1. magnesium vanadium oxide MgV2O6 (No. 12), -0.8% equibiaxial strain in (001): r2SCAN orientationally averaged refractive index in the long-wavelength limit 1.976
2. intermetallic Rh4Cu15Au (No. 123): r2SCAN enthalpy of formation 0.02 eV per atom